We ran DFT-r2SCAN on ordered Zr0.5Ti0.5O2 in P1 and found that its electron density of states mass is 9.7 m_e, its effective density of conduction states at 300 K is 7.5e+20 per cm³, its distance to the next conduction band is 0.04 eV, its hole mass is 3.6 m_e, its hole density of states mass is 3.7 m_e and its effective density of valence states at 300 K is 1.8e+20 per cm³.
When SrGe2O5 in C2/c is calculated with DFT-r2SCAN, the electron density of states mass is 0.35 m_e, the effective density of conduction states at 300 K is 5.2e+18 per cm³, the distance to the next conduction band is 2.43 eV, the hole mass is 3.5 m_e, the hole density of states mass is 5.9 m_e and the effective density of valence states at 300 K is 3.6e+20 per cm³.
When SrSe3 in Pc is calculated with r2SCAN+rVV10, the electron density of states mass is 1.2 m_e, the effective density of conduction states at 300 K is 3.2e+19 per cm³, the distance to the next conduction band is 0.10 eV, the hole mass is 0.44 m_e, the hole density of states mass is 0.62 m_e and the effective density of valence states at 300 K is 1.2e+19 per cm³.
When PuInPbBr6 in P-31c is calculated with r2SCAN+rVV10, the electron density of states mass is 16 m_e, the effective density of conduction states at 300 K is 1.5e+21 per cm³, the distance to the next conduction band of its spin is 0.00 eV, the distance to the conduction bottom of the other spin is 1.64 eV, the hole density of states mass is 20 m_e and the effective density of valence states at 300 K is 2.2e+21 per cm³.
We ran r2SCAN+U on MoWGaO6 in Pc and found that its electron density of states mass is 4.4 m_e, its effective density of conduction states at 300 K is 2.3e+20 per cm³, its distance to the next conduction band of its spin is 0.85 eV, its hole mass is 8.3 m_e, its hole density of states mass is 8.9 m_e and its effective density of valence states at 300 K is 6.6e+20 per cm³.
When RuK2ONBr5 in Pnma is calculated with r2SCAN+rVV10, the electron density of states mass is 2.7 m_e, the effective density of conduction states at 300 K is 1.1e+20 per cm³, the distance to the next conduction band is 0.00 eV, the hole mass is 7.4 m_e, the hole density of states mass is 9.5 m_e and the effective density of valence states at 300 K is 7.4e+20 per cm³.
When CsK2ScP2O8 in P-3m1 is calculated with DFT-r2SCAN, the electron density of states mass is 1.7 m_e, the effective density of conduction states at 300 K is 5.4e+19 per cm³, the distance to the next conduction band is 0.20 eV, the hole mass is 3.9 m_e, the hole density of states mass is 8.7 m_e and the effective density of valence states at 300 K is 6.5e+20 per cm³.
We ran r2SCAN+rVV10 on C13H9BrOS in P21 and found that its electron density of states mass is 2.3 m_e, its effective density of conduction states at 300 K is 8.7e+19 per cm³, its distance to the next conduction band is 0.09 eV, its hole mass is 4.9 m_e, its hole density of states mass is 7.6 m_e and its effective density of valence states at 300 K is 5.2e+20 per cm³.